Within r2SCAN+rVV10, CuKTe (P63/mmc) is found to have a mean electron mass of 0.16 m_e.
Within r2SCAN+U, CoCrB2O6 (R-3) is found to have a mean electron mass of 3.00 m_e.
Sn2LaCsO6 (P4/mmm) (-1.5% uniaxial strain along [001], other dimensions held) was studied in r2SCAN meta-GGA, where its mean electron mass equals 0.22 m_e.
Within DFT (PBEsol), GaRb2AgF6 (P-3m1) is found to have a mean electron mass of 0.61 m_e.
Within r2SCAN+U+rVV10, PdMnCs2Br6 (Fm-3m) is found to have a mean electron mass of 0.40 m_e.
AlPSe4 (P-42c) was studied in r2SCAN+rVV10, where its mean electron mass equals 0.87 m_e.
Within r2SCAN meta-GGA, CsNaZnH4 (P21/m) is found to have a mean electron mass of 0.74 m_e.
HoRbCs2F6 (P21/c) was studied in r2SCAN meta-GGA, where its mean electron mass equals 0.49 m_e.
CaTa2O6 (P-31m) was studied in r2SCAN meta-GGA, where its mean electron mass equals 2.10 m_e.
RuO4 (C2/c) was studied in r2SCAN+rVV10, where its mean electron mass equals 2.60 m_e.
Within r2SCAN+rVV10, Bi2Ca3 (R-3c) is found to have a mean electron mass of 0.18 m_e.
γ-Ca2SiO4 (Pnma) was studied in HSE06 with spin-orbit coupling where it matters, over all directions, where its mean electron mass equals 0.57 m_e.
In experiments on Ar (solid, Fm-3m) at ambient pressure, the electron mass is 0.5 m_e (from Wannier series of Xe impurity, impurity exciton spectra). Within DFT-LDA, fcc Ar (Fm-3m) (at 3 GPa) is found to have a mean electron mass of 0.49 m_e.
UBa2Li2S5 (C2/m) was studied in r2SCAN meta-GGA, where its mean electron mass equals 9.60 m_e.
BiAgSr2S4 (P2/m) was studied in r2SCAN+rVV10, where its mean electron mass equals 0.40 m_e.
Within r2SCAN meta-GGA, V2PaK3O8 (C2/m) is found to have a mean electron mass of 3.70 m_e.